According to r2SCAN+rVV10, SrTe2F10 (C2/c) has an elastic constant (C11) of 58.1 GPa, an elastic constant (C12) of 29.7 GPa, an elastic constant (C13) of 21.4 GPa, an elastic constant (C22) of 78.2 GPa, an elastic constant (C23) of 29.5 GPa and an elastic constant (C33) of 55.4 GPa.
At the r2SCAN+U+rVV10 level, MnSnF4 (C2) (remark: elastically unstable) shows an elastic constant (C46) of -0.5 GPa.
At the r²SCAN level, MnTiVS4 (Cm) shows an elastic constant (C46) of 5.7 GPa.
At the r²SCAN level, MoNi4Pt3 (I4/mmm) shows an elastic constant (C11) of 362 GPa, an elastic constant (C12) of 201 GPa, an elastic constant (C13) of 206 GPa, an elastic constant (C33) of 273 GPa, an elastic constant (C44) of 132 GPa and an elastic constant (C66) of 110 GPa.
According to r²SCAN, LaPd5Ge2 (Immm) has an elastic constant (C44) of 29.0 GPa, an elastic constant (C55) of 62.4 GPa and an elastic constant (C66) of 40.9 GPa.
According to r2SCAN+U, CaYV2O6 (P21) has an elastic constant (C46) of -2.3 GPa.
At the r2SCAN+rVV10 level, K2Sn2S5 (C2/c) shows an elastic constant (C11) of 47.4 GPa, an elastic constant (C12) of 20.9 GPa, an elastic constant (C13) of 28.6 GPa, an elastic constant (C22) of 36.5 GPa, an elastic constant (C23) of 20.7 GPa and an elastic constant (C33) of 64.9 GPa.
At the r²SCAN level, SrAg2ScF8 (P-1) shows an elastic constant (C44) of 9.8 GPa, an elastic constant (C55) of 29.2 GPa, an elastic constant (C66) of 20.4 GPa, an elastic constant (C14) of 1.3 GPa, an elastic constant (C15) of 1.2 GPa and an elastic constant (C16) of -1.3 GPa.
According to r²SCAN, YTaFe4 (F-43m) has an elastic constant (C11) of 213 GPa, an elastic constant (C12) of 89.6 GPa and an elastic constant (C44) of 82.2 GPa.
According to r²SCAN, La4Ni2N (C2/m) has an elastic constant (C46) of 2.2 GPa.
At the r²SCAN level, Sr2Au2In (C2/c) shows an elastic constant (C11) of 60.6 GPa, an elastic constant (C12) of 28.7 GPa, an elastic constant (C13) of 43.5 GPa, an elastic constant (C22) of 71.8 GPa, an elastic constant (C23) of 40.8 GPa and an elastic constant (C33) of 77.9 GPa.
According to r²SCAN, Sr2CuGa3Al4 (P-4m2) has an elastic constant (C11) of 107 GPa, an elastic constant (C13) of 41.8 GPa, an elastic constant (C33) of 116 GPa and an elastic constant (C66) of 38.5 GPa.
According to r²SCAN, MgTi (P4/nmm) has an elastic constant (C11) of 173 GPa, an elastic constant (C12) of -3.9 GPa, an elastic constant (C13) of 34.0 GPa, an elastic constant (C33) of 131 GPa, an elastic constant (C44) of 60.1 GPa and an elastic constant (C66) of -0.4 GPa.
At the r²SCAN level, CsLiZrS3 (Cmcm) shows an elastic constant (C11) of 96.1 GPa, an elastic constant (C12) of 14.6 GPa, an elastic constant (C13) of 18.3 GPa, an elastic constant (C22) of 47.9 GPa, an elastic constant (C23) of 17.9 GPa and an elastic constant (C33) of 118 GPa.
According to r2SCAN+U+rVV10, C4H12N2O10P2V2 (P21/c) has an elastic constant (C11) of 69.5 GPa, an elastic constant (C12) of 45.7 GPa, an elastic constant (C13) of 38.4 GPa, an elastic constant (C22) of 107 GPa, an elastic constant (C23) of 37.1 GPa and an elastic constant (C33) of 67.9 GPa.
According to r²SCAN, ZrTa2B4 (Immm) has an elastic constant (C11) of 574 GPa, an elastic constant (C12) of 168 GPa, an elastic constant (C13) of 106 GPa, an elastic constant (C22) of 494 GPa, an elastic constant (C23) of 150 GPa and an elastic constant (C33) of 592 GPa.
According to r²SCAN, Ti3Se (I-4) has an elastic constant (C16) of -1.2 GPa.
At the r2SCAN+rVV10 level, ordered HfTe1.5S0.5 (C2/m) shows an elastic constant (C11) of 25.8 GPa, an elastic constant (C12) of 11.1 GPa, an elastic constant (C13) of 26.9 GPa, an elastic constant (C22) of 80.7 GPa, an elastic constant (C23) of 13.1 GPa and an elastic constant (C33) of 48.4 GPa.
According to r²SCAN, Ag2Ir3O8 (C2/m) has an elastic constant (C46) of -11.3 GPa.
According to r2SCAN+U, MoP2O7 (P21/c) has an elastic constant (C44) of 86.5 GPa, an elastic constant (C55) of 28.4 GPa, an elastic constant (C66) of 56.4 GPa, an elastic constant (C15) of 0.9 GPa, an elastic constant (C25) of -17.2 GPa and an elastic constant (C35) of 17.3 GPa.
According to r²SCAN, TiNb2Mo (Immm) has an elastic constant (C11) of 273 GPa, an elastic constant (C12) of 124 GPa, an elastic constant (C13) of 126 GPa, an elastic constant (C22) of 230 GPa, an elastic constant (C23) of 148 GPa and an elastic constant (C33) of 258 GPa.
At the r²SCAN level, Na3H5Se4O16 (P-1) shows an elastic constant (C11) of 37.7 GPa, an elastic constant (C12) of 16.1 GPa, an elastic constant (C13) of 13.1 GPa, an elastic constant (C22) of 59.5 GPa, an elastic constant (C23) of 16.5 GPa and an elastic constant (C33) of 43.4 GPa.
According to r²SCAN, Ta3W2Mo3 (Pmmm) has an elastic constant (C11) of 394 GPa, an elastic constant (C12) of 218 GPa, an elastic constant (C13) of 172 GPa, an elastic constant (C22) of 388 GPa, an elastic constant (C23) of 173 GPa and an elastic constant (C33) of 435 GPa.
At the r²SCAN level, SrNiN3 (C2/m) shows an elastic constant (C11) of 102 GPa, an elastic constant (C12) of 27.8 GPa, an elastic constant (C13) of 21.7 GPa, an elastic constant (C22) of 51.5 GPa, an elastic constant (C23) of 28.1 GPa and an elastic constant (C33) of 115 GPa.
According to r2SCAN+U, BaCoRhO6 (P1) has an elastic constant (C45) of 0.2 GPa, an elastic constant (C46) of -15.9 GPa and an elastic constant (C56) of 0.0 GPa.
According to r2SCAN+U, CaCr2O4 (Pnma) has an elastic constant (C11) of 338 GPa, an elastic constant (C12) of 92.3 GPa, an elastic constant (C13) of 120 GPa, an elastic constant (C22) of 377 GPa, an elastic constant (C23) of 121 GPa and an elastic constant (C33) of 366 GPa.
According to r2SCAN+U, CoFeRhO4 (P4122) has an elastic constant (C11) of 269 GPa, an elastic constant (C12) of 142 GPa, an elastic constant (C13) of 162 GPa, an elastic constant (C33) of 256 GPa, an elastic constant (C44) of 68.8 GPa and an elastic constant (C66) of 45.4 GPa.
According to r²SCAN, HfNbCr (Imma) has an elastic constant (C11) of 204 GPa, an elastic constant (C12) of 85.8 GPa, an elastic constant (C13) of 81.1 GPa, an elastic constant (C22) of 218 GPa, an elastic constant (C23) of 108 GPa and an elastic constant (C33) of 170 GPa.
According to r²SCAN, ZrRuRhAl (F-43m) has an elastic constant (C11) of 364 GPa, an elastic constant (C12) of 125 GPa and an elastic constant (C44) of 98.4 GPa.
According to r2SCAN+rVV10, Ag2ReCl6 (R-3) has an elastic constant (C11) of 41.6 GPa, an elastic constant (C12) of 28.0 GPa, an elastic constant (C13) of 20.0 GPa, an elastic constant (C33) of 37.7 GPa, an elastic constant (C44) of 9.7 GPa and an elastic constant (C14) of 0.8 GPa.
At the r²SCAN level, Zn3Ta2O8 (C2/c) shows an elastic constant (C46) of -0.9 GPa.
At the r²SCAN level, Ca2Ir2Ge (C2/c) shows an elastic constant (C44) of 34.5 GPa, an elastic constant (C55) of 48.4 GPa, an elastic constant (C66) of 56.0 GPa, an elastic constant (C15) of -25.2 GPa, an elastic constant (C25) of -3.0 GPa and an elastic constant (C35) of -13.5 GPa.